Ga2SO2F4(SO4)2 (space group Cm); r2SCAN+rVV10; magnetic moment: 0.00 μB per formula unit
half-Heusler ZrNiSn (space group F-43m); r2SCAN+rVV10; magnetic moment: 0.00 μB per formula unit
CsEuZnO3 (space group Cmcm); r2SCAN (remark: the magnetic order is undecided); magnetic moment: 6.0 μB per formula unit
Sc2SnS4 (space group P2/m); r2SCAN+rVV10; magnetic moment: 0.00 μB per formula unit
RuPt2O6 (space group P-31m); optB88-vdW (remark: another spin order may be lower); magnetic moment: 1.84 μB per formula unit
CsRbI2 (space group R-3m); r2SCAN; magnetic moment: 0.00 μB per formula unit
FePt6Cu (space group Fm-3m); r2SCAN; magnetic moment: 4.50 μB per formula unit
Ti3Co3SiGe2 (space group P-62m); PBE (remark: another spin order may be lower); magnetic moment: 0.70 μB per formula unit